Computed values

Crystal, Space group, Case, Method, Result
La4AsTe3, Cmmm, -, PET-OMAD-S (machine-learned potential), incompressibility 59 GPa
Rb2KNaH4, Cmcm, -, r2SCAN shifted to the HSE06 gap, optical absorption edge at 1 μm⁻¹ (direct transitions only) 3.89 eV; calculated absorption onset relative to the band gap 0.09 eV; optical absorption edge at 10 μm⁻¹ (direct transitions only) 4.57 eV; 589 nm absorption coefficient due to k-conserving transitions 0.00 per μm; ideal PCE at 0.5 μm absorber thickness (direct transitions only) 0.1 %
delafossite copper indium oxide, -, -, DFT-r2SCAN, E_form -1.33 eV/atom
SrSeO3 (strontium selenite), P21/m, "fluorine substitutional on oxygen, Wyckoff site 2e at 0.83, 0.25, 0.89, growth conditions giving the lowest defect formation energy", r2SCAN with HSE06 band edges, midgap formation energy 1.57 eV
YMgAlSe4, Imma, -, r2SCAN+rVV10 with HSE06 band edges, p-type Fermi-level pinning energy relative to the valence band maximum 0.89 eV; n-type doping limit (E_CBM − EF) -0.42 eV
LaZnIn5, P4/mmm, "(100) face, terminated by half a layer of In over LaZnIn2", DFT-r2SCAN, work function Φ 4.07 eV
Pb2InPaS6, P21/c, -, DFT-PBEsol, low-frequency dielectric constant 50.5
Na3VO4 (trisodium vanadate), Pmn21, element: Na, DFT-r2SCAN, average binding energy of sodium to the host lattice 4.93 eV; average voltage for full Na extraction 4.93 V; relative volume increase over the lattice with all sodium extracted 70.1 %; ΔE vs. competing phases (all Na extracted) 951 meV atom⁻¹
Sc2ZrRh, Imm2, -, DFT-r2SCAN, main component Vzz of the EFG tensor at Zr 9.57 ×10²¹ V/m²; EFG asymmetry parameter η at the Zr site 0.42; Zr NQCC (absolute value) 40.7 MHz; highest Zr NQR frequency 11.8 MHz; main component Vzz of the EFG tensor at Rh -10.3 ×10²¹ V/m²; EFG asymmetry parameter η at the Rh site 0.08
CuGeON, Pmc21, -, DFT-r2SCAN, peak center of the strongest Raman line 444 cm^-1; percent of the area under the Raman spectrum due to the strongest band 24; scattering efficiency of the strongest Raman-active phonon 190 ×10⁻⁹ per cm per sr; Raman scattering efficiency integrated over the whole spectrum 790 ×10⁻⁹ per cm per sr; average high-frequency dielectric constant ε∞ 5.14
TaMoN2, Pmm2, "Pmm2 ordering, 33% unlike pairs", PET-OMAD-S (machine-learned potential), E_form -0.96 eV/atom
Ca2RhIrGa, Imm2, -, DFT-r2SCAN, Ir–Ga nearest-neighbor distance 2.51 Å; Rh–Ga nearest-neighbor distance 2.53 Å; Ca–Rh nearest-neighbor distance 3.00 Å